HgZn₂STe₂ (I4̄m2, no. 119)
functional: PET-MAD-S 1.6 (machine-learned potential)
volume of the conventional unit cell: 328.5 Å³
number of atoms in the cell: 12

Li₂AcBS₄ (I4̄2m, no. 121)
functional: PET-MAD-S 1.6 (machine-learned potential)
volume of the conventional unit cell: 303.7 Å³
number of formula units Z: 2

Lu2O2Se (P-3m1)
functional: DFT (PBEsol)
volume of the conventional unit cell (5 atoms): 79.62 Å³

Zr2Mo2CN (P2/m)
functional: HSE06 hybrid DFT
volume of the conventional unit cell: 84.21 Å³
number of atoms in the cell: 6
volume per atom: 14.03 Å³

NaSrHfNbO₆ (F4̄3m, no. 216)
functional: r2SCAN meta-GGA
volume of the conventional unit cell (Z = 4): 524.1 Å³
volume per atom: 13.10 Å³

Lu6Cu23 (Fm-3m)
functional: r2SCAN meta-GGA
volume of the conventional unit cell: 1683 Å³
number of atoms in the cell: 116

beta-Lu₂Si₂O₇
functional: r2SCAN meta-GGA
volume of the conventional unit cell (Z = 2): 275.9 Å³

Sc₂TaBiN₄ (P6̄m2, no. 187)
functional: DFT (PBE)
volume of the conventional unit cell (Z = 1): 98.91 Å³
volume per atom: 12.36 Å³

K₂Ba₂Zr₂Nb₁₀O₁₇F₂ (I4/mmm, no. 139)
functional: r2SCAN meta-GGA
volume of the conventional unit cell: 970.9 Å³
number of atoms in the cell: 70
volume per atom: 13.87 Å³

CdGa₄Sb₄Se (R3m, no. 160)
functional: r²SCAN+rVV10
volume of the conventional unit cell (hexagonal axes): 853.5 Å³
number of atoms in the cell: 30

Ag2YAuCl6 (Fm-3m)
functional: PW91
volume of the conventional unit cell (Z = 4): 1167 Å³

ZrTe (I41md)
functional: HSE06 hybrid DFT
volume of the conventional unit cell: 190.1 Å³
number of atoms in the cell: 8

ScAgSn (F4̄3m, no. 216)
functional: r2SCAN meta-GGA
volume of the conventional unit cell (12 atoms): 272.2 Å³
volume per atom: 22.68 Å³

Zr₂Au₂Ga₃ (Cmcm, no. 63)
functional: r2SCAN meta-GGA
volume of the conventional unit cell (Z = 4): 509.9 Å³
volume per atom: 18.21 Å³

MnReAl₁₀ (Imm2, no. 44)
functional: PET-OMat-S (machine-learned potential)
volume of the conventional unit cell: 357.1 Å³
number of atoms in the cell: 24

Na₃BaH₅ (Cmcm, no. 63)
functional: r2SCAN meta-GGA
volume of the conventional unit cell (Z = 4): 574.2 Å³